Computed values

At the r2SCAN with HSE06 band edges level, La on Ca's site in CaGaO(BO3) in Ccc2 shows an E(1−/1+) - E_VBM of 4.96 eV and an E_CBM - E(1−/1+) of 0.90 eV.